Calculated properties

Ca2InSbP (space group P21/m) by r2SCAN+rVV10 -> DOS-weighted average of E − E$_F$ over occupied Sb 5p states -2.68 eV, P 3p orbital occupancy per atom 4.6, DOS-weighted average of E − E$_F$ over occupied P 3p states -2.92 eV
monoclinic RbCuPuTeSe$_2$ (space group P2$_1$/m) by r2SCAN+rVV10 -> DOS-weighted average of E − E$_F$ over occupied Se 4p states -2.46 eV
tetragonal CsEuAg$_2$Te$_4$ (space group P4mm) by r2SCAN+rVV10 -> DOS-weighted average of E − E$_F$ over occupied Eu 4f states -0.23 eV, Te 5s orbital occupancy per atom 1.8, DOS-weighted average of E − E$_F$ over occupied Te 5s states -11.26 eV, Te 5p orbital occupancy per atom 4.5, DOS-weighted average of E − E$_F$ over occupied Te 5p states -2.75 eV
monoclinic Ba$_2$In$_2$Ge$_2$As (space group C2/m) by DFT (r2SCAN) -> DOS-weighted average of E − E$_F$ over occupied Ge 4s states -7.80 eV, Ge 4p orbital occupancy per atom 3.0, DOS-weighted average of E − E$_F$ over occupied Ge 4p states -2.33 eV, As 4s orbital occupancy per atom 1.6, DOS-weighted average of E − E$_F$ over occupied As 4s states -9.97 eV, As 4p orbital occupancy per atom 4.4
LaEuPd2As2 (space group P-3m1) by DFT (r2SCAN) -> DOS-weighted average of E − E$_F$ over occupied Eu 4f states -0.33 eV, Pd 4d orbital occupancy per atom 9.3, DOS-weighted average of E − E$_F$ over occupied Pd 4d states -3.05 eV, As 4s orbital occupancy per atom 1.5, DOS-weighted average of E − E$_F$ over occupied As 4s states -10.96 eV, As 4p orbital occupancy per atom 3.8
tetragonal YScAs$_2$ (space group P4/mmm) by DFT (r2SCAN) -> DOS-weighted average of E − E$_F$ over occupied As 4p states -2.42 eV
orthorhombic Eu$_2$CdP$_2$ (space group Cmc2$_1$) by r2SCAN+rVV10 -> DOS-weighted average of E − E$_F$ over occupied P 3p states -2.98 eV
tetragonal LaRhP (space group I4$_1$md) by DFT (r2SCAN) -> DOS-weighted average of E − E$_F$ over occupied P 3p states -3.51 eV